At the r²SCAN level, YMgAlGe2 [P3m1] shows a Drude plasma frequency in the a direction of 1.8 eV and an ωp (E ∥ c) of 1.4 eV.

According to r²SCAN with spin–orbit coupling, p-type carriers in Ba2LaTaO6 [C2/m] has a S at carrier concentration 1e+18 cm⁻³ and T = 900 K of 878 uV/K, a S at carrier concentration 1e+19 cm⁻³ and T = 900 K of 679 uV/K, a S at carrier concentration 1e+20 cm⁻³ and T = 900 K of 481 uV/K and a S at carrier concentration 1e+21 cm⁻³ and T = 900 K of 284 uV/K.

At the r²SCAN level, SrIrGa4 [Pmma] shows a worst-axis ρ0λ of 31.5 ×10⁻¹⁶ Ω m².

At the r²SCAN+rVV10 level, P4/mbm Hf3Ge2(110) on I-42d CuBSe2(110) (remark: this method failed a lab check: work of separation) shows a work of separation of 2.43 J/m2.

At the r²SCAN level, a (100) slab of In5Ge [Cmmm] (film thickness 10.6 Å) shows a DOS near EF (about ±0.2 eV) of 0.434 states/eV per atom.

According to r²SCAN+rVV10, a Pm-3m AuZn (110)/Cc Cu2SnS3 (010) stack has a smallest cross-interface atomic separation of 2.31 angstrom and a dipole potential step across the interface of -0.12 eV.

According to r²SCAN+rVV10, RbPaPo3 [P6_3/mmc] has a Rb 4p electron count per atom (filled states) of 6.0, a DOS-weighted average of E − EF over occupied Rb 4p states of -12.01 eV, a Pa 6d electron count per atom (filled states) of 2.9, a DOS-weighted average of E − EF over occupied Pa 6d states of -3.25 eV, a Pa 5f electron count per atom (filled states) of 1.7 and a DOS-weighted average of E − EF over occupied Pa 5f states of -1.35 eV.

According to r²SCAN, the (21-30) surface of BaSn3O4 [P-62c] (ending in Sn over Sn, SnO2 (out of Sn2O2) and 2 O and, on the other side, ending in Sn (out of Sn2O2) over Sn and BaO) has a surface energy averaged over both terminations of 0.44 J/m2, a lowest empty surface level below the bottom of the conduction band of 0.45 eV and a mean direction-averaged surface stress (tensile positive) of 0.0 N/m.

According to HSE06 with spin–orbit coupling, Hg2As3Br [C2/c] has an equilibrium electron-hole pair density of the undoped crystal at 900 K of 1.4e+16 cm^-3.

According to r²SCAN+rVV10, a P-6m2 WC (10-11)/Fm-3m Au (111) stack, coincidence cell 2 has a work of separation of 3.43 J/m2, a smallest cross-interface atomic separation of 2.34 angstrom and a ΔΦ (film relative to the substrate) of -1.07 eV.

According to r²SCAN, Ca2MgIr3Si4 [P-4m2] has a 3d-projected local density of states at the Fermi level per eV per calcium atom of 0.44, a 5d-projected local density of states at the Fermi level per eV per iridium atom of 0.55 and a 3p-projected local density of states at the Fermi level per eV per silicon atom of 0.49.

According to r²SCAN, Tb11CdAuGe8Si3O42 [C2/m] has a cell volume per atom of 11.0 Å3/atom.

According to r²SCAN+rVV10, RbScSnTe3 [P2_1/m] has a ΔE_hull of 9 meV/atom, a crystal binding energy relative to isolated atoms of 3.74 eV per atom, a ρ of 4.88 g cm⁻³ and a SOC-corrected formation energy of -1.060 eV per atom.

According to HSE, a tin-for-selenium substitution (SnSe) in 2H-tungsten(IV) selenide has a (1+/0) level relative to the valence band maximum of 0.08 eV, a (1+/0) level's depth below the conduction band minimum of 1.44 eV, a (0/1-) level relative to the valence band maximum of 0.66 eV, a (0/1-) level's depth below the conduction band minimum of 0.86 eV, a (1-/2-) level relative to the valence band maximum of 1.13 eV and a (1-/2-) level's depth below the conduction band minimum of 0.39 eV.

At the MACE-MPA-0 (machine-learned potential) level, CaF2 [Fm-3m] (+1.5% biaxial strain in the (110) plane) shows a strain energy Es of 2.240 meV/atom and an average in-plane normal stress (+ tensile, − compressive) of 1.668 GPa.

According to r²SCAN, Mg6RhZn [I4/mmm] has a Rh 4d electron count per atom (filled states) of 9.0, a DOS-weighted average of E − EF over occupied Rh 4d states of -2.20 eV, a Zn 3d electron count per atom (filled states) of 10 and a DOS-weighted average of E − EF over occupied Zn 3d states of -7.78 eV.